Simulation summary

| crystal | space group | system | functional | electronic heat capacity coefficient γ [mJ/(mol K²)] |
|---|---|---|---|---|
| Mg$_{2}$V$_{3}$O$_{8}$ | No. 186 | constrained to the Mg$_{2}$Mo$_{3}$O$_{8}$ lattice | PBEsol+DMFT | 63.80 |